[GGA-PBEsol] As8 Ga3 In5 [C2/m]: bulk modulus = 75 GPa
[r²SCAN] Mn7 Ta6 [R-3m]: resistivity–mean free path product along the worst axis = 29.9 ×10⁻¹⁶ Ω m²